Computed values

Crystal & Symmetry & Method & Remark & Result \\
\hline
wurtzite InAs & - & PET-MAD-S 1.6 (machine-learned potential) & - & unit-cell volume 113.7 Å³; number of atoms in the cell 4 \\
cubic Mn$_3$InC & Pm-3m, #221 & DFT-PBE & doubtful & unit-cell volume (Z = 1) 61.13 Å³ \\
orthorhombic Ga$_4$PSb$_3$ & Pmm2, #25 & PET-MAD-S 1.6 (machine-learned potential) & - & unit-cell volume 212.0 Å³; number of atoms in the cell 8 \\
cubic HgSO$_4$ & F-43m, #216 & MACE-MPA-0 (machine-learned potential) & - & unit-cell volume 632.2 Å³; number of atoms in the cell 24 \\